Computed values

WC predicts that Fe5Al3 [Cmmm] (uniaxially strained by +1.5% along [001]) has a density of states within about 0.2 eV of the Fermi level of 0.943 states/eV per atom, a spin polarisation near the Fermi level of -33.24 % and a largest spin moment on one atom of 1.991 μB.

r2SCAN predicts that PaCoAl [P-62m] has an electrons per atom (filled shells, Pa 6d) of 3.4, a band centre from the Fermi level (filled shells, Pa 6d) of -2.77 eV, an electrons per atom (filled shells, Pa 5f) of 1.6, a band centre from the Fermi level (filled shells, Pa 5f) of -1.31 eV, an electrons per atom (filled shells, Co 3d) of 7.8 and a band centre from the Fermi level (filled shells, Co 3d) of -1.95 eV.

r2SCAN+rVV10 predicts that BiSF [P3m1] has a distance to the next valence band of 0.80 eV.

PET-OMat-S (machine-learned potential) gives TiAgCuAl [F-43m] (remark: without LO-TO splitting) a highest zone-center phonon frequency of 247 cm-1.

r2SCAN+U gives Cu3Mn(SeO3)4 [P-1] an energy above hull of 26 meV/atom and a density of 5.28 g/cm³.

r2SCAN gives SrRh2P2 [P3221] a bulk modulus of 124 GPa.

r2SCAN+rVV10 gives the Tl(0001)/LaAlO3(10−14) (rhombohedral perovskite structure) interface (remark: this method failed a lab check: a work of adhesion's change between two substrates) a work of separation of 0.51 J/m², a work of adhesion (at most twice the metal's surface energy) of 0.51 J/m² and a contact angle of 85 degrees.

r2SCAN+rVV10 gives Sr3As4 [Fdd2] a density of 4.72 g/cm³, an energy above competing phases of -11 meV/atom and a cohesive energy of 3.75 eV/atom.